Simulation summary

| compound | space group | theory | remark | result |
|---|---|---|---|---|
| Ti$_2$MoAl$_5$ | I4/mmm, #139 | PET-OMAD-S (machine-learned potential) | - | unit-cell volume 243.5 Å³; number of formula units Z 2 |
| TaCuGe | P4/nmm, #129 | PBEsol | - | unit-cell volume 86.28 Å³; number of atoms in the cell 6 |
| CoNi$_2$Si$_6$ | Immm, #71 | GFN1-xTB (tight binding) | - | unit-cell volume (Z = 2) 259.2 Å³; volume per atom 14.40 Å³ |
| ZnCd3Te4 | P-43m | bond-order (force field) | - | unit-cell volume 258.1 Å³; number of formula units Z 1 |
| YNi$_2$C$_2$ | Fddd, #70 | PBEsol | - | unit-cell volume 448.1 Å³; number of formula units Z 8; volume per atom 11.20 Å³ |
| rock-salt GeSe | Fm-3m | PBE | - | unit-cell volume (8 atoms) 181.5 Å³ |
| CoPt2Ni | P4/mmm | HISS | doubtful | unit-cell volume (Z = 1) 54.93 Å³ |
| AlCu$_6$ | C2/m, #12 | MACE-MPA-0 (machine-learned potential) | - | unit-cell volume 172.4 Å³; number of formula units Z 2 |